DFT-r2SCAN run on Ta3MoMn2 (space group P4/mmm) finished: ε2^inter(0.5 eV) = 18, ε2^inter(0.75 eV) = 30, ε2^inter(1 eV) = 29, ε2^inter(1.25 eV) = 26, ε2^inter(1.5 eV) = 29, ε2^inter(2 eV) = 33
r2SCAN with HSE06 band edges run on Sc5Pb3/GaSb(001) stack (remark: this method failed its lab check) finished: ΦBn = 0.16 eV, ΦBp = 0.38 eV